Simulation summary

With HSE06, we obtain for interstitial Na in 3C-SiC (F-43m) a (+1/0) donor level below the conduction band of 0.04 eV.

Calculations on La on the Sr site in B1 SrO with r2SCAN with HSE06 band edges (remark: further charges may be stable) yield a (+1/0) donor level below the conduction band of 0.02 eV.

With DD-RSH-CAM, we obtain for vanadium on the In site in Ba3InSe4Br (I4/mcm) a (+1/0) donor level below the conduction band of 3.03 eV and a (0/-1) acceptor level above the valence band of 2.34 eV.

With HSE06, we obtain for S on the F site in AgBiF4 (P4/mmm) a (+1/0) donor level below the conduction band of 2.96 eV, a (0/-1) acceptor level above the valence band of 1.64 eV and a (0/-1) acceptor level below the conduction band of 2.17 eV.

With r2SCAN with HSE06 band edges, we obtain for a Pb-on-U antisite defect in PbUO4 (Pbcm) a (+2/-2) transition level below the conduction band of 2.67 eV.

Calculations on C on the O site in α-ZnP2O6 (C2/c) (8f site, fractional coordinates 0.15, 0.26, 0.19) with r2SCAN with HSE06 band edges yield a (+2/+1) double donor level below the conduction band of 5.11 eV and a (-1/-2) double acceptor level above the valence band of 3.97 eV.

Calculations on the Co interstitial in t-ZrO2 with HSE06 (remark: further charges may be stable) yield a (+1/0) donor level below the conduction band of 0.42 eV, a (0/-1) acceptor level above the valence band of 5.66 eV and a (0/-1) acceptor level below the conduction band of 0.07 eV.

Calculations on N on the O site in Ba2Sn3O8 (C2/m) (Wyck. 4i, x/a = 0.09, y/b = 0, z/c = 0.4) with r2SCAN with HSE06 band edges yield a (+3/+2) triple donor level below the conduction band of 3.51 eV, a (0/-1) acceptor level above the valence band of 2.02 eV and a (0/-1) acceptor level below the conduction band of 1.85 eV.

Calculations on N on the O site in BaSr2GaO4F (I4/mcm) with r2SCAN with HSE06 band edges yield a (+3/+2) triple donor level below the conduction band of 5.13 eV, a (+2/+1) double donor level above the valence band of 1.45 eV, a (+2/+1) double donor level below the conduction band of 4.29 eV, a (+1/0) donor level above the valence band of 1.51 eV and a (+1/0) donor level below the conduction band of 4.22 eV.

Calculations on Co on Li's site in Li3BN2 (P21/c) (site 4e at 0.24 0.21 0.31) with r2SCAN with HSE06 band edges yield a (+2/+1) double donor level below the conduction band of 4.39 eV, a (+1/0) donor level above the valence band of 2.57 eV, a (+1/0) donor level below the conduction band of 2.13 eV, a (0/-1) acceptor level above the valence band of 3.40 eV and a (0/-1) acceptor level below the conduction band of 1.30 eV.

With r2SCAN with HSE06 band edges, we obtain for Ta on the Sr site in cubic SrTiO3 (remark: further charges may be stable; The perfect crystal gains by a distortion that a defect or a carrier set off in another calculation, so it is probably unstable at 0 K, and these numbers are for the undistorted form) a (+3/+2) triple donor level below the conduction band of 0.19 eV.

With r2SCAN with HSE06 band edges, we obtain for a S-on-O antisite defect in Ruddlesden–Popper Nd2Ti2O5S2 (Wyckoff position 2a (0, 0, 0)) (remark: further charges may be stable; 4f levels left out) a (+2/0) transition level below the conduction band of 1.91 eV.